* tantalum tungsten nitride (Ta2WN3) (P-62m, hexagonal): MACE-MPA-0 (machine-learned potential) min. optical phonon freq. at Γ (imag. as negative) 54.41 cm⁻¹
* L11 PtCu, (0001) biaxial strain, ε = +1%: DFT-r2SCAN min. optical phonon freq. at Γ (imag. as negative) 116.2 cm⁻¹
* delafossite CuInO2 (R-3m), at 3 GPa: DFT-PBE min. optical phonon freq. at Γ (imag. as negative) 122.9 cm⁻¹
* Ti-Ru-Ga compound TiRu2Ga (P4/mmm, tetragonal): PET-OMat-S (machine-learned potential) min. optical phonon freq. at Γ (imag. as negative) 120.5 cm⁻¹
* MoRuRhAl (P4mm): DFT-PBEsol min. optical phonon freq. at Γ (imag. as negative) 142.6 cm⁻¹
* ZnHgSeTe (R3m, rhombohedral): PET-OMAD-S (machine-learned potential) min. optical phonon freq. at Γ (imag. as negative) 27.67 cm⁻¹
* sodium mercury oxide (Na2HgO2) (I4/mmm, tetragonal), under 7.5 GPa pressure: DFT-PBEsol min. optical phonon freq. at Γ (imag. as negative) 102.4 cm⁻¹, 300 K lattice thermal conductivity (LTC) transverse to the c axis 11.45 W m-1 K-1
* TiSiC2 (P-4m2, tetragonal), using the GeSiC2 cell parameters: PET-OMAD-S (machine-learned potential) min. optical phonon freq. at Γ (imag. as negative) 244.2 cm⁻¹
* Al4P3As (P-4m2, tetragonal): DFT-PBEsol min. optical phonon freq. at Γ (imag. as negative) 92.47 cm⁻¹, average high-frequency dielectric constant 8.637, average lattice thermal conductivity at room temperature 42.66 W m-1 K-1, 300 K lattice thermal conductivity (LTC) transverse to the c axis 48.16 W m-1 K-1, lattice thermal conductivity parallel to c (300 K) 31.66 W m-1 K-1, average lattice thermal conductivity of the isotopically pure crystal at room temperature 42.66 W m-1 K-1
* SbB3N4 (P-43m, cubic): PET-OMAD-S (machine-learned potential) min. optical phonon freq. at Γ (imag. as negative) -78.60 cm⁻¹
* AlN (aluminum nitride) (P-6m2, hexagonal): DFT-r2SCAN min. optical phonon freq. at Γ (imag. as negative) 299.7 cm⁻¹, average high-frequency dielectric constant 5.493, zero-frequency electronic refractive index (directional average) 2.344, birefringence (ne − no) 0.087; vs measured: AlN (P63mc): electronic permittivity = 4.6, refractive index = 2.19 (at 589 nm)
* TiSiN (I-4m2, tetragonal): DFT-PBEsol min. optical phonon freq. at Γ (imag. as negative) -342.6 cm⁻¹